With r2SCAN, we obtain for Rh2ZrAl (space group P4/mmm) a partial DOS of Rh 4d states at EF per eV and Rh atom of 0.36, a partial DOS of Zr 4d states at EF per eV and Zr atom of 0.91 and a partial DOS of Al 3p states at EF per eV and Al atom of 0.17. Calculations on tetragonal CaMnPZn (space group P4/nmm) with r2SCAN yield a net magnetic moment μ of 0.0 μB per atom. Calculations on orthorhombic Co₂LaZn₃ (space group Pmma) with r2SCAN yield a K0 of 87 GPa. With r2SCAN, we obtain for tetragonal Ba₂FO₃Rh (space group P4/nmm) a centroid of the phonon DOS of 238 1/cm, a first-moment Debye temperature of 457 K, a largest phonon band gap of 41 1/cm, a zero-point energy (ZPE) of 44.3 meV per atom and a constant-volume specific heat (Cv, 298 K) of 0.343 kJ/(kg K). With r2SCAN+rVV10, we obtain for the neutral V_Mn defect in monoclinic Mn₂O₃Ra (space group C2/m) (36-atom host supercell) a calculated widest gap in the density of states around EF of 0.938 eV and a calculated energy separation between the highest filled and lowest empty states of 0.938 eV. With r2SCAN, we obtain for cubic strontium (space group Im3̄m) a K0 of 12 GPa. As measured, Sr (fcc, Fm-3m) has a bulk modulus of 11.6 GPa. With r2SCAN, we obtain for tetragonal MnSbTi (space group P4/nmm) a DOS(EF) (with SOC) of 0.43 per eV per atom. Calculations on rhombohedral Ce₃NaO₈Rb₄ (space group R3̄m) with r2SCAN+U yield a volume magnetization μ0M of 0.040 T and a spin polarization P at the Fermi energy of 100 %. With r2SCAN+rVV10, we obtain for orthorhombic ordered Cs₀.₇₅K₀.₂₅S (space group Immm) a G-modulus of 8 GPa and a Young modulus of 22 GPa. With PBEsol+D3(BJ), we obtain for a 2D form of indium monoselenide (uniaxial strain of -0.8% parallel to the shortest primitive vector) (remark: doubtful) a harmonic mean of the directional hole effective masses of 3.290 m₀. With r2SCAN+U+rVV10, we obtain for tetragonal Br₂Ca₂CuO₂ (space group I4/mmm) an average Bader volume per Ca atom of 12.6 Å^3, an average Bader volume per Cu atom of 9.3 Å^3, an average Bader volume per O atom of 12.1 Å^3 and an average Bader volume per Br atom of 34.2 Å^3. With r2SCAN+U+rVV10, we obtain for triclinic CrF₅In₂ (space group P1̄) a distance to the convex hull of 15 meV per atom and a volumetric mass density of 5.13 g cm⁻³. Calculations on HfTiIr2 (space group Cmcm) with r2SCAN yield an absorption cross section per particle volume (C_abs/V) for a small sphere immersed in water, 400 to 700 nm of 12 μm²/μm³ and an absorption cross section per particle volume (C_abs/V) for a small sphere immersed in water, 700 to 1350 nm of 4.5 μm²/μm³. Calculations on trigonal Cl₆LiPuTl (space group P3̄1c) with r2SCAN+rVV10 yield a m*_DOS (electrons) of 11 m₀, an effective density of states in the conduction band at 300 K of 9.6e+20 cm^-3, an energy offset of the next same-spin conduction band of 0.00 eV, a separation between the spin-up and spin-down conduction band minima of 1.06 eV, an effective hole mass of 2.6 m₀ and a hole density-of-states effective mass of 2.9 m₀. Calculations on the Hᵢ defect in orthorhombic Hg₂S₃Zn (space group Cmc2₁) (under the most favorable growth conditions for the defect) with r2SCAN with HSE06 band edges yield an E_f(q = +1, EF = E_VBM) of 0.12 eV and an E_f(q = 0, EF = E_VBM) of 1.38 eV. With rVV10, we obtain for Sn2ZrF8 (space group C2/m) (-2.4% biaxial strain in the (001) plane) a cell volume per atom of 17 Å³/atom. Calculations on the (103̄) facet of triclinic Na₂Ni₃O₅ (space group P1̄) with r2SCAN+U yield a cation-site H₂O adsorption energy of -0.75 eV, a cation-site NH₃ adsorption energy of -0.83 eV and a ΔΔE_ads(H₂O − NH₃) at a metal/metalloid ion site of 0.08 eV. With HSE06, we obtain for Cl_O–Mg_Al in alpha-alumina (remark: Cl_O–Mg_Al(-2) has rearranged away from the named sites; the host may rearrange around Cl_O–Mg_Al(-2); at or just beyond a band edge in HSE06) an ε(2−/0) − Ev of 8.22 eV and an Ec − ε(2−/0) of -0.12 eV. With r2SCAN, we obtain for orthorhombic Pd₃Pt₃Sn₂ (space group Pmmm) (remark: metallic, and in good metals electrons carry most of the heat) a K/μ of 2.82, a longitudinal acoustic velocity of 4.40 km s⁻¹, a sound velocity vT (shear mode) of 2.16 km s⁻¹, an average acoustic velocity of 2.42 km s⁻¹, a θD of 286 K and a κph,min of 0.76 W/m·K. Calculations on tetragonal AgAl₂Sc (space group P4/mmm) with r2SCAN yield an electric field gradient Vzz at Al of 1.88 ×10²¹ V/m², an asymmetry parameter of the electric field gradient at Al of 0.43, an Al quadrupolar coupling constant CQ (absolute value) of 6.66 MHz and a position of the highest-frequency peak in the aluminum NQR spectrum of 1.93 MHz. Calculations on tetragonal ordered InP₀.₈Sb₀.₂ (space group I4̄) (at the lattice parameters of In₅As₄Sb) with HSE06 yield a calculated smallest direct gap of 0.568 eV. With GFN1-xTB (tight binding), we obtain for rhombohedral bismuth selenide (+2.4% strain applied along the [112̄0] axis) a lowest Γ-point phonon frequency excluding acoustic modes (imaginary reported as negative) of 28.44 1/cm. With r2SCAN, we obtain for CsK2TeH (space group P4/mmm) a cell volume per atom of 35 Å³/atom. Calculations on the Mg_Ga defect in monoclinic AgCuGa₂Se₂Te₂ (space group C2) (site multiplicity 2, Wyckoff letter b, coordinates 0, 0.27, 0.5) with r2SCAN+rVV10 with HSE06 band edges yield an ε(−/0) − Ev of 0.04 eV and an Ec − ε(−/0) of 1.15 eV.